First-principles data

Formula  Symmetry  Functional  Result
lanthanum ruthenium phosphide LaRuP  P2_13  r2SCAN  interband contribution to ε_2 at 0.5 eV 33; interband contribution to ε_2 at 0.75 eV 27; interband contribution to ε_2 at 1 eV 29; interband contribution to ε_2 at 1.25 eV 26; interband contribution to ε_2 at 1.5 eV 39; interband contribution to ε_2 at 2 eV 23
Mg-Pd-Cu compound MgPd5Cu4  P4/mmm  r2SCAN  interband contribution to ε_2 at 3 eV 9.5; interband contribution to ε_2 at 5 eV 5.7
In-Bi compound In7Bi3  Cmmm  r2SCAN+rVV10  interband contribution to ε_2 at 0.5 eV 213; interband contribution to ε_2 at 0.75 eV 113; interband contribution to ε_2 at 1 eV 74; interband contribution to ε_2 at 1.25 eV 52; interband contribution to ε_2 at 1.5 eV 37; interband contribution to ε_2 at 2 eV 18
LaYRu2Zn  Imm2  r2SCAN  interband contribution to ε_2 at 0.5 eV 50; interband contribution to ε_2 at 0.75 eV 41; interband contribution to ε_2 at 1 eV 46; interband contribution to ε_2 at 1.25 eV 27; interband contribution to ε_2 at 1.5 eV 23; interband contribution to ε_2 at 2 eV 19